First-principles data

Crystal  Space group  Case  Theory  Remark  Result
C16H14N2O  P-1, triclinic  -  r2SCAN+rVV10  -  convex hull distance ΔE_hull 172 meV per atom; cohesive energy (E_coh) 5.18 eV per atom; mass density 1.38 g/cm3
C4H4N8O2  P2_1/c, monoclinic  -  HSE06+D3  -  min. N–1NN distance 1.020 Å; longest N bond length in the first coordination shell 1.407 Å
BaZnPF  P4/nmm, tetragonal  La_Ba  r2SCAN with HSE06 band edges  further charges may be stable  (+1/0) defect level above the top of the valence band 1.21 eV; (+1/0) defect level below the bottom of the conduction band 0.01 eV
Sc4PBr6  Pbam, orthorhombic  -  r2SCAN+rVV10  -  Drude plasma energy ħΩ_p 1.19 eV; RMS Fermi velocity 2.77 ×10⁵ m/s; product of resistivity and mean free path 101 ×10⁻¹⁶ Ω m²; ωp,min 0.29 eV; ħω_p (max) 2.02 eV; product of resistivity and electron mean free path along the most favourable axis 35.5 ×10⁻¹⁶ Ω m²